Computed values

| crystal | space group | system | functional | result |
|---|---|---|---|---|
| Mn-Ru-Ir compound MnRuIr2 | No. 123 | - | DFT-r2SCAN | d ln μ/d ln V of the magnetic moment μ 1.87; K 263 GPa |
| baddeleyite (ZrO2) | - | complex formed by substitutional aluminum on the zirconium site and substitutional gallium on the zirconium site | DFT-HSE06 | E_bind (positive = bound) for (Al(Zr)–Ga(Zr))^{×} from Al(Zr)^{×} + Ga(Zr)^{×} 1.72 eV; E_bind (positive = bound) for (Al(Zr)–Ga(Zr))′′ from Al(Zr)′ + Ga(Zr)′ 0.11 eV |
| C10H6AgNO2 | No. 2 | - | r²SCAN+rVV10 shifted to the HSE06 gap | n∞ 1.92; high-frequency dielectric constant ε∞ 3.70; n(589 nm) 2.00; Δn(λ → ∞) 0.562; Δn at 589 nm 0.647; Abbe number 16 |
| La-Cu-Sn compound LaCu2Sn2 | No. 12 | - | DFT-r2SCAN | imaginary part of the interband dielectric function at 3 eV 15; imaginary part of the interband dielectric function at 5 eV 11 |